Computed values

- Pd<sub>8</sub>Bi<sub>2</sub>As (P4/mmm): DFT-r2SCAN 450 nm reflectance 58 %, 550 nm reflectance 61 %, 633 nm reflectance 62 %, 650 nm reflectance 63 %
- Hf<sub>2</sub>Ga<sub>2</sub>Al<sub>3</sub> (C2/m): DFT-r2SCAN aluminum 3p occupation number per atom 2.1, occupied Al 3p band center relative to the Fermi level -4.00 eV
- Ag<sub>2</sub>ZnGeTe<sub>4</sub> (I-42m): rev-vdW-DF2 E<sub>form</sub> -0.17 eV atom⁻¹
- K4Y3ScS8 (R-3m): r2SCAN+rVV10 atomic volume 24.8 Å³/atom
- TaW<sub>3</sub> (Immm): DFT-r2SCAN modulus of rigidity 131 GPa, tensile modulus 342 GPa, Poisson ratio 0.30, theoretical density 18.6 g/cm³, bulk modulus of elasticity 290 GPa, universal anisotropy index A^U 0.08
- Ti<sub>2</sub>CTe (R3m): DFT-r2SCAN product of resistivity and electron mean free path along the least favourable axis 35.1 ×10⁻¹⁶ Ω m²
- CaAg<sub>2</sub>SiF<sub>8</sub> (P2/m): DFT-r2SCAN atomic volume 14.1 Å³/atom
- LuWO4 (P-1): r2SCAN+U E<sub>form</sub> -2.86 eV atom⁻¹
- V<sub>13</sub>O<sub>16</sub> (Cm): DFT-r2SCAN calculated bandgap energy 0.12 eV
- YCr(PO4)2 (P-3m1): r2SCAN+U Curie–Weiss temperature -35 K
- Y<sub>4</sub>N<sub>2</sub>Te<sub>2</sub>S (C2/m): DFT-r2SCAN elastic constant C<sub>46</sub> -13.4 GPa
- Mg<sub>2</sub>FeTaO<sub>6</sub> (P2<sub>1</sub>/m): DFT-r2SCAN average spin moment per Fe atom including induced moments 4.88 μ_B
- Be<sub>2</sub>AlSi<sub>3</sub>O<sub>5</sub>N<sub>3</sub> (Pm): DFT-r2SCAN E<sub>form</sub> -2.34 eV atom⁻¹
- K<sub>2</sub>GeVF<sub>6</sub> (P-1): r2SCAN + SOC magnetic anisotropy constant K 0.0007 MJ/m³, spin part of the magnetisation 0.23 T
- SrB<sub>2</sub>Se<sub>4</sub> (Cc): DFT-r2SCAN (remark: signs depend on the cell's orientation) piezoelectric charge constant (d<sub>11</sub>) -0.3 pC/N, piezoelectric charge constant (d<sub>12</sub>) -4.1 pC/N, piezoelectric charge constant (d<sub>13</sub>) -0.3 pC/N, piezoelectric charge constant (d<sub>15</sub>) 16.2 pC/N, piezoelectric charge constant (d<sub>24</sub>) -2.9 pC/N, piezoelectric charge constant (d<sub>26</sub>) -32.1 pC/N
- BaGd<sub>2</sub>NiO<sub>5</sub> (Immm): r2SCAN+U modulus of rigidity 70.4 GPa, tensile modulus 181 GPa, Poisson ratio 0.28, theoretical density 7.73 g/cm³, bulk modulus of elasticity 139 GPa, universal anisotropy index A^U 0.60
- C14H12N4O5 (P-1): r2SCAN+rVV10 electron effective mass m<sub>n</sub>* (density of states) 13 m0, effective DOS N<sub>c</sub> (T = 300 K) 1.2e+21 cm^-3, energy separation between the two lowest conduction bands 0.00 eV, effective hole mass 19 m0, density-of-states mass m<sub>d</sub>* for holes 8.6 m0, N<sub>V</sub> (300 K) 6.3e+20 cm^-3
- Ba<sub>3</sub>CrNp<sub>2</sub>O<sub>9</sub> (P-3m1): DFT-r2SCAN distance to the convex hull 4 meV/atom, cohesive energy 6.12 eV atom⁻¹, theoretical density 7.86 g/cm³, DFT+SOC formation energy -3.209 eV atom⁻¹
- ZnAlCr4S8 (F-43m): DFT-r2SCAN Zn 3d PDOS at E<sub>F</sub> (states/eV/Zn atom) 0.005, Al 3p PDOS at E<sub>F</sub> (states/eV/Al atom) 0.18, Cr 3d PDOS at E<sub>F</sub> (states/eV/Cr atom) 0.64, S 3p PDOS at E<sub>F</sub> (states/eV/S atom) 0.12
- Zr3VSe6 (R-3): DFT-r2SCAN (remark: metallic, and in good metals electrons carry most of the heat) bulk-to-shear modulus ratio 1.33, longitudinal sound velocity v<sub>L</sub> 4.51 km s⁻¹, shear-wave speed c<sub>s</sub> 2.77 km s⁻¹, average sound velocity 3.05 km s⁻¹, Debye temperature θ<sub>D</sub> 320 K, minimum lattice contribution to the thermal conductivity 0.69 W/mK
- NaNdS<sub>2</sub> (R-3m), positive charge carriers (holes): DFT-HSE06 Seebeck coefficient α for a doping density of 1e+18/cm³ at 300 K 648 μV/K, Seebeck coefficient α for a doping density of 1e+19/cm³ at 300 K 450 μV/K, Seebeck coefficient α for a doping density of 1e+20/cm³ at 300 K 254 μV/K, Seebeck coefficient α for a doping density of 1e+21/cm³ at 300 K 88 μV/K
- NbV<sub>2</sub>Se<sub>4</sub> (C2/m): DFT-HSE06 calculated smallest valence-to-conduction band separation at the same k-point 0.82 eV
- NaTl<sub>2</sub>CrCl<sub>6</sub> (P-3m1): DFT-PBEsol min. optical phonon freq. at Γ (imag. as negative) 10.76 1/cm
- SrRh<sub>4</sub>As<sub>3</sub> (P4/mmm): DFT-r2SCAN (remark: metallic, and in good metals electrons carry most of the heat) bulk-to-shear modulus ratio 2.18, longitudinal sound velocity v<sub>L</sub> 4.58 km s⁻¹, shear-wave speed c<sub>s</sub> 2.44 km s⁻¹, average sound velocity 2.73 km s⁻¹, Debye temperature θ<sub>D</sub> 309 K, minimum lattice contribution to the thermal conductivity 0.76 W/mK